Calculated properties

LiMgPdSn-type MnFeCoGa
functional: the RPA on formation and cohesion (on r2SCAN's orbitals)
remark: from α-Mn and ferromagnetic hcp Co
energy of formation from the elements within the RPA: -0.089 eV/atom

rock-salt LiI
functional: the RPA on formation and cohesion (on r2SCAN's orbitals)
energy of formation from the elements within the RPA: -1.41 eV/atom
cohesive energy in the random-phase approximation: 2.72 eV/atom
measured: formation enthalpy -1.401 eV/atom (cubic, 298 K), cohesive energy 2.8 eV per atom (from formation heats)

YMnAl (Imma)
functional: the RPA on formation and cohesion (on r2SCAN's orbitals)
remark: from α-Mn
energy of formation from the elements within the RPA: -0.375 eV/atom